When the (100) surface of Sc2MoGa5 (I4mm) (6.1 Å film) is calculated with PBEsol+DMFT, the Sommerfeld coefficient is 9.920 mJ/(mol K²). We ran a learned potential, harmonic, at constant volume, without any electrons' part, on a structure that the potential relaxed and DFT didn't on LaAgZnAs2 (P3m1) and found that its harmonic heat capacity at 298 K by a learned potential is 120.0 J/(mol K). When TiAu6In (C2/m) is calculated with r2SCAN, the energy above hull (E_hull) is 29 meV per atom, the E_coh per atom is 3.68 eV/atom, the total DOS at the Fermi energy is 0.27 per eV per atom, the unrenormalized Sommerfeld coefficient γ0 is 5.20 mJ/(mol K²), the ρ_calc is 15.82 g/cm^3 and the ΔHf (incl. SOC) is -0.248 eV/atom. We ran r2SCAN on Ta₂VC₃ (C2/m) and found that its energy above hull (E_hull) is 45 meV per atom, its E_coh per atom is 7.85 eV/atom, its total DOS at the Fermi energy is 0.31 per eV per atom, its unrenormalized Sommerfeld coefficient γ0 is 4.38 mJ/(mol K²), its ρ_calc is 11.79 g/cm^3 and its ΔHf (incl. SOC) is -0.612 eV/atom. We ran r2SCAN on LaFeGe₃ (I4mm) and found that its energy above hull (E_hull) is 32 meV per atom, its E_coh per atom is 4.49 eV/atom, its total DOS at the Fermi energy is 0.32 per eV per atom, its unrenormalized Sommerfeld coefficient γ0 is 3.80 mJ/(mol K²) and its ρ_calc is 7.13 g/cm^3. We ran r2SCAN on Pt4Si (P4/nmm) and found that its energy above hull (E_hull) is 4 meV per atom, its E_coh per atom is 5.96 eV/atom, its total DOS at the Fermi energy is 0.45 per eV per atom, its unrenormalized Sommerfeld coefficient γ0 is 5.30 mJ/(mol K²), its ρ_calc is 17.45 g/cm^3 and its ΔHf (incl. SOC) is -0.453 eV/atom. We ran r2SCAN on YPt2In (P63/mmc) and found that its entropy of lattice vibrations at 50 K is 26.4 J/(mol K), its entropy of lattice vibrations at 100 K is 71.2 J/(mol K), its entropy of lattice vibrations at 200 K is 132.4 J/(mol K), its entropy of lattice vibrations at 298 K is 170.4 J/(mol K), its entropy of lattice vibrations at 600 K is 239.2 J/(mol K) and its entropy of lattice vibrations at 1000 K is 290.0 J/(mol K). We ran PBEsol+DMFT on MoRh₂Al (P4/mmm) and found that its Sommerfeld coefficient is 3.620 mJ/(mol K²). We ran r2SCAN on magnesium metaborate (MgB2O4) (C2/c) and found that its Cv(50 K) is 3.5 J/(mol K), its Cv(100 K) is 18.9 J/(mol K), its Cv(200 K) is 59.5 J/(mol K), its Cv(298 K) is 91.7 J/(mol K), its Cv(600 K) is 142.1 J/(mol K) and its Cv(1000 K) is 161.0 J/(mol K). When KFeBr₃ (Pnma) is calculated with r²SCAN+U+rVV10, the Cv(50 K) is 59.5 J/(mol K), the Cv(100 K) is 99.0 J/(mol K), the Cv(200 K) is 117.0 J/(mol K), the Cv(298 K) is 121.0 J/(mol K), the Cv(600 K) is 124.0 J/(mol K) and the Cv(1000 K) is 124.5 J/(mol K). We ran PBEsol+DMFT on the CrSnO₄ (100) surface (I4̄m2) (3.8 Å film) and found that its Sommerfeld coefficient is 93.54 mJ/(mol K²). We ran PET-MAD, harmonic, on a structure that the potential relaxed and DFT didn't on Nb₅N₄ (Pm) and found that its MLIP ratio of the top to the bottom of the first phonon gap (1 if gapless) is 1.32, its vibrational zero-point energy calculated with a machine learning force field is 67.5 meV per atom and its MLIP vibrational entropy S_vib at 298 K is 164.7 J/(mol K). When RuPt6Ni (P4/mmm) is calculated with PBEsol+DMFT, the Sommerfeld coefficient is 44.872 mJ/(mol K²). When Sr₂ZnBiP (P2₁/m) is calculated with r²SCAN+rVV10, the entropy of lattice vibrations at 50 K is 36.0 J/(mol K), the entropy of lattice vibrations at 100 K is 88.5 J/(mol K), the entropy of lattice vibrations at 200 K is 161.0 J/(mol K), the entropy of lattice vibrations at 298 K is 207.5 J/(mol K), the entropy of lattice vibrations at 600 K is 292.5 J/(mol K) and the entropy of lattice vibrations at 1000 K is 355.5 J/(mol K). We ran r2SCAN on YIr2Ga5 (Immm) and found that its energy above hull (E_hull) is 130 meV per atom, its E_coh per atom is 4.65 eV/atom, its total DOS at the Fermi energy is 0.38 per eV per atom, its unrenormalized Sommerfeld coefficient γ0 is 7.20 mJ/(mol K²), its ρ_calc is 9.72 g/cm^3 and its ΔHf (incl. SOC) is -0.574 eV/atom. When SrBi₂Al₂O₇ (R32) is calculated with r2SCAN, the Cv(50 K) is 61 J/(mol K), the Cv(100 K) is 114 J/(mol K), the Cv(200 K) is 182 J/(mol K), the Cv(298 K) is 224 J/(mol K), the Cv(600 K) is 275 J/(mol K) and the Cv(1000 K) is 289 J/(mol K). When Ta5Si3N (P63/mcm) is calculated with r²SCAN, harmonic, the edge wavenumber ratio ν_high/ν_low for the first gap in the r2SCAN lattice vibration spectrum (1 in the absence of a gap) is 1.3, the zero-point energy EZP from r2SCAN phonons is 46.8 meV per atom and the lattice vibrational entropy (r2SCAN, T = 298 K) is 238.5 J/(mol K). When Mg₂Pd₉Au (P4/mmm) is calculated with r2SCAN, the energy above hull (E_hull) is 17 meV per atom, the E_coh per atom is 3.98 eV/atom, the total DOS at the Fermi energy is 0.89 per eV per atom, the unrenormalized Sommerfeld coefficient γ0 is 25.1 mJ/(mol K²), the ρ_calc is 10.9 g/cm^3 and the ΔHf (incl. SOC) is -0.339 eV/atom. When Hf₅Ti (P6̄2m) is calculated with r2SCAN, the energy above hull (E_hull) is 26 meV per atom, the E_coh per atom is 6.06 eV/atom, the total DOS at the Fermi energy is 0.69 per eV per atom, the unrenormalized Sommerfeld coefficient γ0 is 9.78 mJ/(mol K²), the ρ_calc is 12.09 g/cm^3 and the ΔHf (incl. SOC) is 0.020 eV/atom. We ran PBEsol+DMFT at 600 K with a fixed double counting on CrFeP₂ (Pmn2₁) (double counting: fixed, bands: pbesol, kelvin: 600) and found that its share of the density of states projected onto magnetic ions at the poorer gap edge in dynamical mean-field theory (0 if there is no gap or a wide band sets it) is 0.00 % and its electronic heat capacity coefficient by DMFT is 28.8 mJ/(mol K²). We ran r2SCAN on Li6O(PO4)Br (F-43m) and found that its entropy of lattice vibrations at 50 K is 14 J/(mol K), its entropy of lattice vibrations at 100 K is 56 J/(mol K), its entropy of lattice vibrations at 200 K is 146 J/(mol K), its entropy of lattice vibrations at 298 K is 228 J/(mol K), its entropy of lattice vibrations at 600 K is 412 J/(mol K) and its entropy of lattice vibrations at 1000 K is 567 J/(mol K). When MgCr₂Se₄ (Fd3̄m) is calculated with r2SCAN, the Cv(50 K) is 40.6 J/(mol K), the Cv(100 K) is 99.4 J/(mol K), the Cv(200 K) is 147.7 J/(mol K), the Cv(298 K) is 161.7 J/(mol K), the Cv(600 K) is 171.5 J/(mol K) and the Cv(1000 K) is 173.6 J/(mol K). When the (0001) surface of VIr3 (P63/mmc) (4.3 Å film) is calculated with PBEsol+DMFT, the Sommerfeld coefficient is 17.868 mJ/(mol K²). We ran r2SCAN on Ba₂Pd₅Au₁₂ (R3̄m) and found that its energy above hull (E_hull) is 3 meV per atom, its E_coh per atom is 3.83 eV/atom, its total DOS at the Fermi energy is 0.29 per eV per atom, its unrenormalized Sommerfeld coefficient γ0 is 13.1 mJ/(mol K²), its ρ_calc is 14.19 g/cm^3 and its ΔHf (incl. SOC) is -0.375 eV/atom.